r²SCAN run on Ca2LaRhPt2Pb3 [Amm2] finished: mean Bader charge on calcium atoms = 1.40 e, mean Bader charge on lanthanum atoms = 1.52 e, mean Bader charge on rhodium atoms = -0.86 e, mean Bader charge on platinum atoms = -1.46 e, mean Bader charge on lead atoms = -0.18 e
r²SCAN run on tetragonal Zr4Pt [I4/m] finished: mean Bader charge on zirconium atoms = 0.53 e, mean Bader charge on platinum atoms = -2.12 e
r²SCAN run on rhombohedral Sr2Cu15Zn2 [R-3m] finished: mean Bader charge on strontium atoms = 1.35 e, mean Bader charge on copper atoms = -0.20 e, mean Bader charge on zinc atoms = 0.16 e
r²SCAN run on rhombohedral Sr3GdRhO6 [R-3c] finished: mean Bader charge on strontium atoms = 1.58 e, mean Bader charge on gadolinium atoms = 1.99 e, mean Bader charge on rhodium atoms = 1.18 e, mean Bader charge on oxygen atoms = -1.32 e